First-principles data

DFT-r2SCAN predicts that Ba2Pd3In [R-3m] has a resistivity times mean free path along worst axis of 22.0 ×10⁻¹⁶ Ω m².

DFT-HSE06 gives Na2LiO3 [Cm] a theoretical smallest direct gap of 3.610 eV.

DFT-r2SCAN gives fluorite-type thulium dihydride an interband ε2 (3 eV) of 7.1 and an interband ε2 (5 eV) of 4.4.

r2SCAN+U predicts that AgNi2CoF8 [Cmmm] has a volume of 12.1 Å³/atom.

DFT-PBEsol gives ZrSn2O6 [P-31m] a shear modulus (Hill average) of 94.90 GPa, a Young's modulus (Hill average) of 244.6 GPa, an elastic constant C11 of 337.0 GPa, an elastic constant C12 of 156.1 GPa and an elastic constant C13 of 142.2 GPa.

DFT-PBEsol gives Ti2Co2NiCuInSn [Pmm2] a largest atomic moment of 0.95 μB, a magnetisation of 0.00 T, a size of the spin polarisation at Fermi level of 0.00 % and a lead of parallel spins over the best other order of -6 meV per magnetic atom.

DFT (LDA) predicts that V2CdBr6 [C2/m] (remark: not the ground state; doubtful) has a hole mass (harmonic mean over directions) of 4.142 m_e.

r2SCAN+rVV10 gives CuPSe4 [C2/c] an energy above hull of 45 meV/atom, a cohesive energy of 3.15 eV/atom and a density of 4.21 g/cm³.

r2SCAN + SOC gives holes in BaSi2O2N2 [Pbcn] a Seebeck coefficient at 600 K (doping 1e+18 per cm³) of 706 μV/K, a Seebeck coefficient at 600 K (doping 1e+19 per cm³) of 508 μV/K, a Seebeck coefficient at 600 K (doping 1e+20 per cm³) of 314 μV/K and a Seebeck coefficient at 600 K (doping 1e+21 per cm³) of 150 μV/K.

DFT-r2SCAN gives CaAuGa2 [Cmcm] a field gradient Vzz (Ca) of 1.75 ×10²¹ V/m², a field gradient's asymmetry (Ca) of 0.53, a quadrupole coupling size (Ca) of 1.73 MHz, a highest NQR line (Ca) of 0.360 MHz, a field gradient Vzz (Ga) of -2.91 ×10²¹ V/m² and a field gradient's asymmetry (Ga) of 0.83.

optB88-vdW gives Rb2ZnPo2 [Ibam] a volume of 41.3 Å³/atom.

DFT-r2SCAN predicts that In3AsO7 [C2221] has a volume of 11.4 Å³/atom.